| Compound | Space group | Method | Result |
|---|---|---|---|
| Ca2RhPd3As4 | P-4m2 | r2SCAN | crystal density 7.08 g/cm3 |
| Mg2Hg3STe4 | R3m | HSE06 | calculated energy gap 0.3 eV |